Simulation summary

At the HSE06+SOC level, electrons in BaLaAgTe₂S [Cmcm] shows an absolute Seebeck coefficient S(T = 300 K) at doping level N = 1e+18 cm⁻³ of -412 uV/K, an absolute Seebeck coefficient S(T = 300 K) at doping level N = 1e+19 cm⁻³ of -220 uV/K and an absolute Seebeck coefficient S(T = 300 K) at doping level N = 1e+20 cm⁻³ of -73 uV/K.
At the r2SCAN+SOC level, TlPt₂S₃ (thallium platinum sulfide) [P-3m1] (remark: The undoped crystal's own electrons and holes change the coefficient by 10 μV/K or more up to 10¹⁹ per cm³ at 900 K, and the second set's often at heavier doping and lower temperature too. Those values hang on the gap, and on giving electrons and holes the same relaxation time. r2SCAN usually makes a gap too narrow. HSE06 gives these bands a gap of 1.51 eV) shows an undoped electrical conductivity over relaxation time at 600 K of 0.00068 ×10¹⁸ per Ω m s and an undoped electrical conductivity over relaxation time at 900 K of 0.036 ×10¹⁸ per Ω m s.
At the DFT-PBEsol level, the (10-10) surface plane of Hf₂N (hafnium nitride) [P-3m1] (slab thickness = 13.9 Å) shows a DOS near EF (about ±0.2 eV) of 0.948 states/eV per atom.
According to DFT-HSE06, InMoO₄ (indium molybdenum oxide) [Cmmm] has a highest Mo on-site moment magnitude within atom-centered spheres of 0.54 μB.
At the DFT-HSE06 level, Cd on Hf's site in amorphous HfO2 (remark: this method missed its lab check; a learned potential made the glass) shows a σ[ε_vert(-1→-2) − E_VBM] over sites of 0.32 eV.
According to DFT-r2SCAN, a neutral Ge vacancy (next to 1 C) in SnGe2C [P-6m2] (32-atom cell) has a largest displacement of a host atom of 0.284 Å.
At the DFT-r2SCAN level, SrHfSi₂O₇ [C2] shows an effective mass mn* for electrons 14° away from the a axis of 0.50 m0, a b-axis electron effective mass of 0.58 m0 and an effective electron mass at 14° to the ab-plane normal of 0.61 m0.
According to r2SCAN+rVV10, K₃PaV₂Se₆ (potassium protactinium vanadium selenide) [C2/m] has an atomic volume of 25.4 Å^3/atom.
At the DFT-r2SCAN level, Rh3Zn2In2 [C2/m] (remark: metallic, and in good metals electrons carry most of the heat) shows a K/μ of 2.48, a longitudinal speed of sound of 4.29 km/s, a transverse speed of sound of 2.20 km/s, a mean sound velocity vm of 2.46 km/s, a Debye temperature θD of 291 K and a κ_min of 0.76 W/mK.
At the DFT-HSE06 level, Ra₃Zr₂S₇ (radium zirconium sulfide) [I4/mmm] shows a calculated energy gap of 1.37 eV.
According to DFT-r2SCAN, intermetallic Hf₄PdZn [Cmmm] has an unscreened plasma frequency of 2.92 eV, a √⟨v_F²⟩ of 3.94 ×10⁵ m/s, a resistivity–mean free path product (ρλ) of 25.5 ×10⁻¹⁶ Ω m², a plasma frequency along the direction where it is lowest of 2.86 eV, an ωp,max of 2.98 eV and a ρλ product along the best axis of 24.0 ×10⁻¹⁶ Ω m².
According to DFT-r2SCAN, Sc₃CoAs₂ (scandium cobalt arsenide) [Pnma] has a mean atoms-in-molecules (AIM) charge on Sc of 1.50 e, a mean atoms-in-molecules (AIM) charge on Co of -1.09 e and a mean atoms-in-molecules (AIM) charge on As of -1.70 e.
At the DFT-r2SCAN level, PdSeO₄ [C2/c] (for T = 600 K) shows a frequency below which phonons contribute 50% of κL in 100 nm grains of 62 cm^-1 and a frequency below which phonons contribute 90% of κL in 100 nm grains of 225 cm^-1.
According to DFT-r2SCAN, Ca₂AlGeP [P2₁/m] has a K/μ of 1.84, a longitudinal speed of sound of 5.62 km/s, a transverse speed of sound of 3.16 km/s, a mean sound velocity vm of 3.51 km/s, a Debye temperature θD of 364 K and a κ_min of 0.80 W/mK.
According to DFT-r2SCAN, Ag₂GeS₃ [Cc] has a shear modulus G of 13.9 GPa, a Young's modulus E of 38.4 GPa, a Poisson's ratio ν of 0.38, a ρ of 4.79 g/cc, a bulk modulus of elasticity of 54.5 GPa and a universal elastic anisotropy index of 1.5. Experiment gives Ag2GeS3 (orthorhombic, Cmc21) a density of 4.82 g/cm³ (experimental).
At the DFT-HSE06 level, orthorhombic SrSnO₃ [Pnma] shows a magnetic moment per atom of 0.00 μ_B/atom.